compound; symmetry; case; functional; remark; result
HfCoAs (hafnium cobalt arsenide); No. 62; -; r2SCAN; -; "Re εr at 633 nm wavelength 5.7; imaginary relative permittivity (2nk) at 633 nm 21"
Y₂VO₄(PO₄); No. 119; -; r2SCAN; signs depend on the cell's orientation; "electronic contribution to the electro-optic coefficient r13 -0.41 pm/V; electronic contribution to the electro-optic coefficient r51 -0.34 pm/V"
LiPtIO₆; No. 163; -; r2SCAN shifted to the HSE06 gap; -; "photon energy at which the direct absorption coefficient reaches 1 μm⁻¹ 3.95 eV; calculated excess of the optical onset over the energy gap 0.15 eV; photon energy at which the direct absorption coefficient reaches 10 μm⁻¹ 4.36 eV; direct-transition absorption coefficient α(589 nm) 0.00 per μm; ideal solar conversion efficiency of a 0.5 micron thick PV cell without phonon-assisted absorption 0.1 %"
LaCe₂Ge (lanthanum cerium germanide); No. 11; -; r2SCAN; -; bulk resistivity times mean free path along the axis where the product is largest 79.9 ×10⁻¹⁶ Ω m²
BaCu(CO₃)F₂; No. 176; 300 K; r2SCAN; -; "phonon thermal conductivity in the a direction inside one 100 nm grain 1.6 W/(m·K); lattice thermal conductivity along the b axis within a single 100 nm grain 1.6 W/(m·K); intragrain lattice thermal conductivity along c for a grain size of 100 nm 1.7 W/(m·K)"
BaCuSi; P63/mmc; -; r2SCAN+rVV10; -; calculated VBM–CBM gap 0.0 eV
NpHCl₅; No. 15; -; r2SCAN+rVV10; -; me* along [101] 3.7 mₑ
ScPd₂Ga/CdTe(001); -; -; r2SCAN with HSE06 band edges; this method failed its lab check; "n-type SBH 0.12 eV; p-type SBH 1.13 eV"